Calculations on Zr2TaC2 (C2/c, monoclinic) with Eliashberg theory (on r2SCAN's linear response, with PBEsol's spin-orbit correction) yield a Sommerfeld constant from r2SCAN with any spin-orbit coupling correction included of 5.07 mJ/(mol K²), an anisotropic Eliashberg Tc (r2SCAN, with any spin-orbit correction) of 0.2 K, a λe-ph of 0.34, a Tc from the isotropic Eliashberg equations using r2SCAN with any SOC correction applied of 0.1 K, an intrinsic London penetration depth from r²SCAN, with any correction for spin-orbit coupling of 64 nm and a coherence length ξ of the defect-free superconductor from r2SCAN, with any correction for spin-orbit interaction of 4336 nm. Calculations on the (102) surface of ZrCuSiAs-type LaMnAsO (P4/nmm) (ending in MnO over As, from the bulk band edges) with r2SCAN yield a surface ionization potential of 3.8 eV. With r2SCAN, we obtain for Ag3(PO4)2 (P-1, triclinic) a density of states at the Fermi level of 0.092 per eV per atom. Calculations on the Cl_{Se}-Re_{W} associate in 2H-tungsten(IV) selenide (P63/mmc, hexagonal) with HSE06 yield a magnetic moment (q = +2) of 0 μB, a magnetic moment (q = +1) of 1 μB and a magnetic moment (q = 0) of 0 μB. Calculations on ZrHfN2 (Pmmn, orthorhombic) with PBEsol yield a density of states N(E) averaged over approximately EF ± 0.2 eV of 0.307 states/eV per atom, a Voigt–Reuss–Hill shear modulus of 168.2 GPa, a modulus of elasticity (Hill average) of 419.3 GPa, a ν_VRH of 0.247, a longitudinal sound speed in the polycrystalline material of 6.852 km s⁻¹ and a polycrystalline transverse sound velocity of 3.974 km s⁻¹. With r2SCAN, we obtain for Y3Sc3CuTe2 (P-62m) a formation energy from the elements of -0.8 eV/atom. Calculations on Pd6CuIn (P4/mmm, tetragonal) with r2SCAN yield a modulus of the indium nuclear quadrupole coupling e²Qq/h of 15.9 MHz and an In NQR frequency ν_NQR (highest line) of 2.65 MHz. Calculations on PbCdUO6 (Pmma, orthorhombic) with r2SCAN yield a formation energy from the elements of -2.1 eV/atom. With r2SCAN with spin–orbit coupling, we obtain for BaAgScSeS2 (Cmcm, orthorhombic) a r2SCAN band gap with spin-orbit coupling of 1.35 eV. With HSE06, we obtain for SrAu2(SO4)4 (Fddd, orthorhombic) a computed electronic band gap of 3.5 eV. Calculations on cerium monoxide (Fm-3m, cubic) with r2SCAN yield a V/N of 16 Å³ per atom. Calculations on AgSbSe (C2/m, monoclinic) (with the lattice vectors of AgSbTe) with r2SCAN yield a density of states N(E) averaged over approximately EF ± 0.2 eV of 0.109 states/eV per atom. Calculations on Bi2CuO3(SO4) (C2/c, monoclinic) with r2SCAN yield a DOS effective mass md* of the conduction band of 10 m0, a conduction band effective density of states Nc at 300 K of 8.5e+20 cm^-3, a spacing of the two lowest conduction bands in the spin channel of the CBM of 0.00 eV, an effective hole mass of 47 m0, a m*_DOS,h of 18 m0 and an effective valence band density of states (300 K) of 1.9e+21 cm^-3. Calculations on Hf7AlN2 (Fm-3m, cubic) with PET-MAD-S 1.6 (machine-learned potential) yield a compression modulus of 138 GPa. Calculations on Lu5Si3 on InAs(001) with r2SCAN yield a specific interface energy γi of -1.08 J/m2. With r2SCAN, we obtain for Sc2HfRu3Si3 (Amm2) a maximum ρλ over the transport axes of 91.4 ×10⁻¹⁶ Ω m² and a spin polarization of the current of 17 %.